tetragonal Be8CoIrAl2 in P-4m2 | r²SCAN | unit-cell volume 218.4 Å³ | number of formula units Z 2
Ag3TiTe4 in Cmmm | r2SCAN+rVV10 | unit cell volume (Z = 2) 392.8 Å³
monoclinic Pd5Te6 in C2/m | r²SCAN | volume of the unit cell 523.6 Å³ | number of atoms in the cell 22
monoclinic Li4Ag2Ga in C2 | r2SCAN+rVV10 | cell volume V 236.5 Å³ | number of atoms in the cell 14 | volume per atom 16.89 Å³
cubic Zr3Ga in Pm-3m | SCAN+rVV10 | unit-cell volume (Z = 1) 80.99 Å³
monoclinic Cu2CdSnSe3Te in Cm | HSE | cell volume (Z = 2) 418.7 Å³
rhombohedral CaHfN2 in R-3m | HSE | volume of the unit cell (hexagonal axes) 154.8 Å³ | number of atoms in the cell 12 | volume per atom 12.90 Å³
CsBaSr2Ge4 in Pmmn | r²SCAN | unit cell volume 519.8 Å³ | number of atoms in the cell 16 | volume per atom 32.49 Å³